DFT results

## Ca2YSbO6 (R3, no. 146)
r2SCAN results
powder d_eff: 1.06 pm/V
maximum SHG coefficient d for parallel pump and harmonic polarizations: 1.63 pm/V
Miller's ratio: 0.058 pm/V

## Rb2AgRhF6 (Fm-3m, no. 225)
r²SCAN shifted to the HSE06 gap results
threshold energy for direct absorption of 10 per micrometer: 4.66 eV
α_dir(589 nm): 0.00 per μm
ideal solar conversion efficiency of a 0.5 micron thick PV cell without phonon-assisted absorption: 0.0 %

## HgBeSe2 (I-42d), Al on Be's site
HSE06 results
(+/0) charge transition level above the VBM: 1.86 eV
(+/0) charge transition level below the CBM: 0.00 eV

## MgHg2Te3 (Cc), (010) surface, ending in MgHgTe2 over Hg2Te2
r²SCAN+rVV10 results
calculated surface electronic gap: 0.67 eV

## TaCrAl (Amm2, no. 38)
r2SCAN results
volume per atom: 14.7 Å3/atom

## AlGa5N5As (P3m1, no. 156), at 12 GPa
vdW-DF2 results
electronic DOS in a window of about ±0.4 eV centered on the Fermi energy: 0.098 states/eV per atom

## RaBaSe2 (R-3m, no. 166)
r2SCAN results
volume per atom: 38.4 Å3/atom

## Y2In (P-62m)
r2SCAN results
DOS(EF): 0.63 per eV per atom

## Rb2Mg2BiSb (P4mm, no. 99)
HSE06 results
calculated smallest direct gap: 1.45 eV
bandgap calculated with spin–orbit coupling (SOC): 0.93 eV
calculated smallest direct gap including spin–orbit coupling (SOC): 1.00 eV

## Ti3TaNi2 (P4/mmm, no. 123)
r2SCAN results
mean Bader atomic volume of titanium: 10.7 Å^3
mean Bader atomic volume of tantalum: 22.9 Å^3
mean Bader atomic volume of nickel: 16.9 Å^3

## Ni3Zn2Al8 (Cmmm, no. 65)
r2SCAN results
unscreened plasma frequency: 5.46 eV
rms electron group velocity at EF: 7.63 ×10⁵ m/s
ρ0λ product: 13.1 ×10⁻¹⁶ Ω m²
lowest plasma frequency ωp: 5.10 eV
largest principal plasma frequency: 5.97 eV
ρλ product along the best axis: 11.3 ×10⁻¹⁶ Ω m²

## Tl2AgUS4 (P2/m, no. 10)
r²SCAN+rVV10 results
U local moment: 1.20 Bohr magnetons

## SrCu2O2 (I4_1/amd, no. 141)
r2SCAN results
κph,a (300 K, r2SCAN BTE): 2.41 W/mK
phonon thermal conductivity along b at room temperature from r²SCAN Boltzmann transport calculations: 2.41 W/mK
κL along c at room temperature (r2SCAN-BTE): 2.65 W/mK
r2SCAN BTE mean free path Λ50 at 50% thermal conductivity accumulation at room temperature: 9.1 nm
κL (avg., isotopically pure, 300 K, r2SCAN-BTE): 2.50 W/mK
τ_4ph⁻¹/τ_tot⁻¹ for heat-carrying modes (r2SCAN-BTE, T = 300 K): 20.6 %

## Mg3Au4Zn7 (C2/m, no. 12)
r2SCAN results
L*: 87
a* coordinate in CIELAB color space: 1
yellowness (b*): 1
chroma (C*ab): 1

## Sc8Zr4In (C2/m, no. 12)
r2SCAN results
Curie–Weiss θ: 7.4 K

## AgCdSeF (P4/nmm, no. 129)
N12 results
enthalpy of formation: -0.87 eV/atom

## Hg4MnGa2Te8 (I-4m2, no. 119)
HSE06 results
calculated smallest direct gap: 1.14 eV

## hexagonal BeO (11-20)/tetragonal GeO2 (100) heterojunction, coincidence cell 2
r²SCAN+rVV10 with HSE06 band edges results
band offset VBM(BeO) − VBM(GeO2): 1.01 eV
band offset CBM(BeO) − CBM(GeO2): 6.86 eV

## Sc2CuS (Cmcm, no. 63)
PBEsol results
volume per atom: 17.2 Å3/atom

## Pd3In(110) (Pm-3m, no. 221), outermost layer a half-occupied layer of Pd, subsurface PdIn
r2SCAN results
change in distance of the outermost Pd atoms from the slab midplane on relaxation: -0.21 Å

## Ge2Te3 (P-31m, no. 162), uniaxially strained by +1% along [0001]
rev-vdW-DF2 results
electronic DOS in a window of about ±0.2 eV centered on the Fermi energy: 0.443 states/eV per atom
ΔE vs. the undeformed cell: 0.224 meV per atom
σ_uniaxial (tensile > 0): 0.280 GPa

## Pd2AuBi4 (R-3m, no. 166), at 2 GPa
r2SCAN results
volumetric strain: -2.193 %

## Ni2Pd3Cu2Au (P4mm, no. 99)
r2SCAN results
enthalpy of formation: -0.05 eV/atom

## Cd4SeS3 (Pmn21), N on S's site, site 2a at 0 0.83 0.11
r²SCAN+rVV10 with HSE06 band edges results
number of unpaired electrons (q = +2): 1
number of unpaired electrons (q = +1): 0.00
number of unpaired electrons (q = 0): 1
number of unpaired electrons (q = -1): 0.00

## diindium tritelluride (P6_1, no. 169)
r²SCAN+rVV10 results
shortest In–Te distance: 2.76 Å

## ZnTe (Pmmn)
r²SCAN+rVV10 results
energy spacing of the two uppermost valence bands: 0.00 eV

## rutile stannic oxide (P4_2/mnm, no. 136), uniaxially strained by +2.4% along [001]
r2SCAN results
lattice constant a: 4.727 Å
unit-cell parameter c: 3.285 Å
ρ_calc: 6.820 g/cm3
average nearest-neighbour interatomic distance: 2.050 Å
shortest O–neighbor distance in the first coordination shell: 2.050 Å
longest O bond length in the first coordination shell: 2.090 Å
measured: unstrained SnO2 (tetragonal, P42/mnm): a = 4.761, c = 3.201 Å (polycrystal, minority phase in sintered SnTe pellet, powder XRD Rietveld), density 7 g/cm³

## Y (0001)/B-ended ScB2 (0001) stack
r²SCAN+rVV10 results
work of separation: 5.23 J/m2
work of adhesion (capped at twice the metal surface energy): 2.42 J/m2
equilibrium wetting angle θeq: 0 °
interface distance d_int: 1.86 Å

## Ti3Au (P4/mmm), +2% biaxial strain in the (001) plane
PET-OMAD-S (machine-learned potential) results
lowest zone-centre optic mode frequency (negative when imaginary): 97.99 cm-1

## MoO(PO4) (P4/n, no. 85), neutral O vacancy (VO), Wyckoff position 2c at (0.25, 0.25, 0.71), O-rich limit
r²SCAN+U+rVV10 results
total magnetic moment change ΔM: 2 Bohr magnetons

## Mg2Nb2VO8 (C2/c)
r²SCAN+U results
calculated smallest direct gap: 1.25 eV

## NaBaLaI6 (P3)
WC results
remark: doubtful
harmonic mean of the directional hole effective masses: 0.641 m₀